Calculated properties

At the r²SCAN level, the (10-110) surface of Pa3Zr2N5 (space group R-3m) (remark: on (1 0 −1 10), next to Pa) shows a r2SCAN activation energy for dissociation of adsorbed N2 of 1.12 eV, an energy of the N2 dissociation transition state with the r2SCAN functional of -0.29 eV and an adsorption energy ΔE_ads of N2 dissociated into neighboring fragments, calculated with r2SCAN of -2.48 eV.

According to r²SCAN, the (001) surface of BaCaZn (space group P4/nmm) (remark: on (001), next to Ba, Ca and Zn) has a r2SCAN activation energy for dissociation of adsorbed N2 of 0.46 eV, an energy of the N2 dissociation transition state with the r2SCAN functional of -0.43 eV and an adsorption energy ΔE_ads of N2 dissociated into neighboring fragments, calculated with r2SCAN of -1.92 eV.